Calculated properties

ordered Cd0.5Zn0.5S0.75Se0.25 in R3m, rhombohedral was studied in PET-OMat-S+D3(BJ) (machine-learned potential), where its lowest optical phonon at the zone centre (negative if imaginary) equals 32.97 cm⁻¹.